{"compound": "tetragonal Y2ScCu3", "space_group": "P4/mmm", "method": "r2SCAN", "modulus of rigidity [GPa]": 39.1, "modulus of elasticity [GPa]": 101, "Poisson ratio (ν)": 0.29, "ρ_calc [g/cm^3]": 5.89, "bulk modulus [GPa]": 80.9, "universal elastic anisotropy index": 0.01}
{"compound": "Na3Li3Cu4CoF21", "space_group": "P1", "method": "r²SCAN+U", "modulus of rigidity [GPa]": 29, "modulus of elasticity [GPa]": 74}
{"compound": "tetragonal Mn3Co4Ga", "space_group": "I4/mmm", "method": "r2SCAN", "modulus of rigidity [GPa]": 116, "modulus of elasticity [GPa]": 290}
{"compound": "PtTe2", "space_group": "R-3m", "method": "r²SCAN+rVV10", "modulus of rigidity [GPa]": 19.2, "modulus of elasticity [GPa]": 49.6, "Poisson ratio (ν)": 0.29, "ρ_calc [g/cm^3]": 9.19, "bulk modulus [GPa]": 32.5, "universal elastic anisotropy index": 4.2, "measured": "PtTe2 (CdI2 type, P-3m1): density 9.8 g/cm³ (single crystal, slightly Pt-deficient, trace S, hydrostatic weighing)"}
{"compound": "tetragonal La2Co3RhAs4", "space_group": "P-4m2", "method": "r2SCAN", "modulus of rigidity [GPa]": 67.9, "modulus of elasticity [GPa]": 174, "Poisson ratio (ν)": 0.28, "ρ_calc [g/cm^3]": 8.30, "bulk modulus [GPa]": 130, "universal elastic anisotropy index": 0.21}
{"compound": "trigonal KCaBe2(BO3)2F", "space_group": "P-31c", "method": "r2SCAN", "modulus of rigidity [GPa]": 55.6, "modulus of elasticity [GPa]": 143, "Poisson ratio (ν)": 0.28, "ρ_calc [g/cm^3]": 2.78, "bulk modulus [GPa]": 104, "universal elastic anisotropy index": 1.2}
{"compound": "orthorhombic Rh2GeSb", "space_group": "Pmc21", "method": "r2SCAN", "modulus of rigidity [GPa]": 76.5, "modulus of elasticity [GPa]": 197, "Poisson ratio (ν)": 0.29, "ρ_calc [g/cm^3]": 9.76, "bulk modulus [GPa]": 153, "universal elastic anisotropy index": 0.22}
{"compound": "cubic ScTiCoRu", "space_group": "F-43m", "method": "r2SCAN", "modulus of rigidity [GPa]": 76.3, "modulus of elasticity [GPa]": 197, "Poisson ratio (ν)": 0.29, "ρ_calc [g/cm^3]": 7.10, "bulk modulus [GPa]": 158, "universal elastic anisotropy index": 0.09}